Computed values

## triclinic CsTl2NpI8 in P-1
r2SCAN+U results
ħω_p: 1.91 eV
root-mean-square Fermi velocity: 11.6 ×10⁵ m/s
product of electrical resistivity ρ and carrier mean free path λ: 155 ×10⁻¹⁶ Ω m²
ω_p,min: 0.03 eV
maximum plasma frequency: 3.31 eV
resistivity scaling figure of merit ρλ for the best axis: 51.9 ×10⁻¹⁶ Ω m²

## tetragonal MgRuGe4 in I4/mcm
r²SCAN results
ħω_p: 3.26 eV
root-mean-square Fermi velocity: 7.60 ×10⁵ m/s
product of electrical resistivity ρ and carrier mean free path λ: 39.8 ×10⁻¹⁶ Ω m²
ω_p,min: 1.48 eV
maximum plasma frequency: 5.24 eV
resistivity scaling figure of merit ρλ for the best axis: 17.0 ×10⁻¹⁶ Ω m²